Computed values

Within r2SCAN, orthorhombic ZnPd6Fe2 (#69) is found to have an E_hull of 16 meV/atom, a cohesive energy (E_coh) of 4.18 eV per atom, a density of states at the Fermi level of 0.35 per eV per atom, an unrenormalized Sommerfeld coefficient γ0 of 7.56 mJ/(mol K²) and a density of 10.51 g/cm³.
Within r2SCAN, orthorhombic ZnCaSi (#62) is found to have an E_hull of 42 meV/atom, a cohesive energy (E_coh) of 3.23 eV per atom, a density of states at the Fermi level of 0.13 per eV per atom, an unrenormalized Sommerfeld coefficient γ0 of 0.90 mJ/(mol K²) and a density of 3.75 g/cm³.
Within r2SCAN, monoclinic Au5AgPd6 (#10) is found to have an E_hull of 12 meV/atom, a cohesive energy (E_coh) of 3.81 eV per atom, a density of states at the Fermi level of 0.48 per eV per atom, an unrenormalized Sommerfeld coefficient γ0 of 13.4 mJ/(mol K²), a density of 14.86 g/cm³ and a spin-orbit-corrected formation energy per atom of -0.105 eV per atom.
YPtIn5 (P4/mmm) was studied in r2SCAN, where its E_hull equals 25 meV/atom, its cohesive energy (E_coh) equals 3.66 eV per atom, its density of states at the Fermi level equals 0.38 per eV per atom, its unrenormalized Sommerfeld coefficient γ0 equals 6.23 mJ/(mol K²), its density equals 8.72 g/cm³ and its spin-orbit-corrected formation energy per atom equals -0.541 eV per atom.